Simulation summary

[r²SCAN with spin–orbit coupling] Mg-Co-In compound Mg2Co2In (P4/mbm): MAE/V = 0.90 MJ/m³, magnetic anisotropy ΔE = 0.24 meV per magnetic atom